First-principles data

Within r2SCAN+rVV10, Na4VSe4 [P42/nmc] is found to have a nearest-neighbour V–Se distance of 2.33 Å and a nearest-neighbour Na–Se distance of 2.94 Å.

Cu3Na2FrP2 [No. 166] was studied in r2SCAN meta-GGA, where its nearest-neighbour Cu–P distance equals 2.25 Å, its nearest-neighbour Na–P distance equals 3.01 Å and its nearest-neighbour Fr–P distance equals 3.82 Å.

NbInMg2O6 [No. 146] was studied in r2SCAN meta-GGA, where its nearest-neighbour Nb–O distance equals 1.93 Å, its nearest-neighbour Mg–O distance equals 2.01 Å and its nearest-neighbour In–O distance equals 2.09 Å.

Within r2SCAN+rVV10, C17H16N2O3 [No. 2] is found to have a nearest-neighbour H–N distance of 1.01 Å, a nearest-neighbour C–H distance of 1.08 Å, a nearest-neighbour O–N distance of 1.23 Å, a nearest-neighbour spacing d(C–C) of 1.38 Å, a nearest-neighbour C–N distance of 1.38 Å and a nearest-neighbour C–O distance of 1.43 Å.

Y2Sr3O6 [No. 139] was studied in r2SCAN meta-GGA, where its nearest-neighbour Y–O distance equals 2.11 Å and its nearest-neighbour Sr–O distance equals 2.33 Å.

Within r2SCAN meta-GGA, AmMgSi2O6 [No. 15] is found to have a nearest-neighbour Si–O distance of 1.60 Å, a nearest-neighbour Mg–O distance of 2.07 Å and a nearest-neighbour Am–O distance of 2.52 Å.

La4AuPTe2 [P2/m] was studied in r2SCAN+rVV10, where its nearest-neighbour La–P distance equals 3.00 Å, its nearest-neighbour La–Au distance equals 3.06 Å and its nearest-neighbour La–Te distance equals 3.21 Å.

Within r2SCAN meta-GGA, PtTh3 [No. 63] is found to have a nearest-neighbour Th–Pt distance of 2.94 Å.

AuCu4Pd [No. 216] was studied in r2SCAN meta-GGA, where its nearest-neighbour spacing d(Cu–Cu) equals 2.40 Å, its nearest-neighbour Cu–Au distance equals 2.81 Å and its nearest-neighbour Pd–Cu distance equals 2.81 Å.

Within r2SCAN meta-GGA, CoZr6P2 [No. 189] is found to have a nearest-neighbour Zr–Co distance of 2.56 Å and a nearest-neighbour Zr–P distance of 2.81 Å.

W5RuPt4 [P4/mmm] was studied in r2SCAN meta-GGA, where its nearest-neighbour W–Ru distance equals 2.71 Å, its nearest-neighbour spacing d(Pt–Pt) equals 2.73 Å and its nearest-neighbour spacing d(W–W) equals 2.73 Å.

Ca3Ru4Si4 [I-43m] was studied in r2SCAN meta-GGA, where its nearest-neighbour Ru–Si distance equals 2.34 Å and its nearest-neighbour Ca–Si distance equals 3.03 Å.

Within r2SCAN meta-GGA, Fe3Al2Si4 [Cmcm] is found to have a nearest-neighbour Fe–Si distance of 2.26 Å and a nearest-neighbour Fe–Al distance of 2.52 Å.

PbAuNd [No. 194] was studied in r2SCAN meta-GGA, where its nearest-neighbour Au–Pb distance equals 2.78 Å and its nearest-neighbour Nd–Pb distance equals 3.41 Å.

Within r2SCAN meta-GGA, Sc2RhAg [P4/mmm] is found to have a nearest-neighbour Sc–Rh distance of 2.79 Å and a nearest-neighbour Sc–Ag distance of 2.96 Å.

Within r2SCAN meta-GGA, Rb2Cu(SO4)2·6H2O [P21/c] is found to have a nearest-neighbour H–O distance of 0.98 Å, a nearest-neighbour S–O distance of 1.47 Å, a nearest-neighbour Cu–O distance of 1.95 Å and a nearest-neighbour Rb–O distance of 2.94 Å.

Within r2SCAN meta-GGA, PdCoCa2N [No. 123] is found to have a nearest-neighbour Co–N distance of 1.77 Å, a nearest-neighbour Ca–N distance of 2.50 Å and a nearest-neighbour Ca–Pd distance of 3.06 Å.

Within r2SCAN meta-GGA, BaPtTeO6 [P312] is found to have a nearest-neighbour Te–O distance of 1.95 Å, a nearest-neighbour Pt–O distance of 2.02 Å and a nearest-neighbour Ba–O distance of 2.68 Å.

Within r2SCAN meta-GGA, Ga3PtBa2 [No. 25] is found to have a nearest-neighbour spacing d(Ga–Ga) of 2.53 Å, a nearest-neighbour Pt–Ga distance of 2.53 Å, a nearest-neighbour Ba–Ga distance of 3.50 Å and a nearest-neighbour Ba–Pt distance of 3.50 Å.

Within r2SCAN meta-GGA, Bi2NiZr6 [No. 189] is found to have a nearest-neighbour Zr–Ni distance of 2.62 Å and a nearest-neighbour Zr–Bi distance of 3.05 Å.

Within r2SCAN meta-GGA, InAu2PdBa8 [No. 10] is found to have a nearest-neighbour Ba–Pd distance of 3.15 Å, a nearest-neighbour Ba–Au distance of 3.30 Å and a nearest-neighbour Ba–In distance of 3.46 Å.

CrNaCl4 [No. 15] was studied in r2SCAN+U+rVV10, where its nearest-neighbour Cr–Cl distance equals 2.31 Å and its nearest-neighbour Na–Cl distance equals 2.68 Å.

Ca2Pd4ZnSi3 [P-4m2] was studied in r2SCAN meta-GGA, where its nearest-neighbour Pd–Si distance equals 2.37 Å, its nearest-neighbour Pd–Zn distance equals 2.49 Å and its nearest-neighbour Ca–Pd distance equals 3.21 Å.

Within r2SCAN meta-GGA, Mo5V6Ti [No. 65] is found to have a nearest-neighbour V–Mo distance of 2.62 Å and a nearest-neighbour Ti–V distance of 2.67 Å.